With PET-OMAD-S (machine-learned potential), we obtain for Al2PN (R3m) a bulk modulus of 115 GPa.
Calculations on CuNa2SbBr6 (R3) with HSE06 yield a calculated energy band gap of 3.33 eV.
Calculations on WS2 with 30% MoS2, doped with 10^19.5 cm⁻³ Nb and 10^18 cm⁻³ F, grown at 900 °C with anion share 1 and 10^−4 bar of hydrogen, annealed at 550 °C with VASP (PBEsol with hybrid band edges) (remark: hydrogen from H2 or its compound with the anion, whichever gives it the lower chemical potential) yield a log₁₀(p/cm⁻³) of 18.27, an acceptor binding energy of 0.184 eV and a supersaturation Δμ of 0.643 eV.
With PET-OMat-S (machine-learned potential), we obtain for NiMo3 (Pm-3m) a bulk modulus of 219 GPa.